Computed values

0.8-µm-thick AlAs layer doped at 5 × 10¹⁵ cm⁻³ by VASP (PBE) => reverse bias at breakdown 34.4 V, threshold energy for electron-initiated impact ionization 2.98 eV, electron drift velocity v_n at electrical breakdown 0.717 10⁷ cm/s